Calculations on monoclinic HfTiNb4O8N4 in C2/m, No. 12 with HSE yield a theoretical least direct gap of 3.17 eV, a theoretical band gap with spin-orbit coupling of 3.17 eV, a density of 5.41 g/cm³ and an energy above competing phases of 80 meV/atom.

Calculations on monoclinic KCo(SO4)2 in C2/m, No. 12 with HSE yield a theoretical least direct gap of 2.49 eV.